formula & space group & functional & remark & result \\
\hline
15R-ZnS & R3m & r²SCAN & - & volume of the unit cell (hexagonal axes, Z = 15) 587.4 Å³ \\
Sc$_5$Ge$_3$ & No. 193 & optB86b-vdW & - & volume of the unit cell 316.6 Å³; number of formula units Z 2 \\
Mo$_3$V$_4$ & No. 139 & PBEsol & - & volume of the unit cell (Z = 2) 194.6 Å³ \\
RhVS4 & C2/m & r2SCAN+rVV10 & - & volume of the unit cell (Z = 4) 478.8 Å³ \\
antimony sulfide & No. 167 & r²SCAN & - & volume of the unit cell (hexagonal axes) 842.9 Å³; number of atoms in the cell 30; volume per atom 28.10 Å³ \\
PbAlLaGe & No. 156 & LDA & - & volume of the unit cell 201.4 Å³; number of formula units Z 2; volume per atom 25.18 Å³ \\
Nb$_4$S$_5$Se$_3$ & No. 156 & HSE06+D3(BJ) & - & volume of the unit cell 229.7 Å³; number of formula units Z 1 \\
calcite-type ytterbium borate & - & r²SCAN & - & volume of the unit cell (hexagonal axes) 342.3 Å³; number of formula units Z 6 \\
AuAgRu$_4$Y$_6$ & No. 139 & HSE06 & - & volume of the unit cell 498.8 Å³; number of formula units Z 2 \\
SbSO$_3$F & No. 11 & PBEsol & doubtful & volume of the unit cell 204.3 Å³; number of formula units Z 2 \\
Zn$_3$Ag$_2$Sc & No. 191 & HSE06 & - & volume of the unit cell (6 atoms) 104.6 Å³; volume per atom 17.44 Å³ \\
lithium tetrahydroborate & No. 62 & r2SCAN+D4 & - & volume of the unit cell 200.6 Å³; number of atoms in the cell 24 \\
AlSCl & No. 156 & PET-MAD-S 1.6+D3(BJ) (machine-learned potential) & - & volume of the unit cell (Z = 1) 69.14 Å³ \\
IrVNbTi & No. 216 & r²SCAN & - & volume of the unit cell (Z = 4) 238.7 Å³ \\
GaIn$_2$AsSb$_2$ & No. 6 & PET-MAD-S 1.6 (machine-learned potential) & - & volume of the unit cell 368.2 Å³; number of atoms in the cell 12; volume per atom 30.68 Å³ \\
PaNiRa$_2$O$_6$ & No. 225 & r2SCAN+U & - & volume of the unit cell 603.6 Å³; number of formula units Z 4; volume per atom 15.09 Å³ \\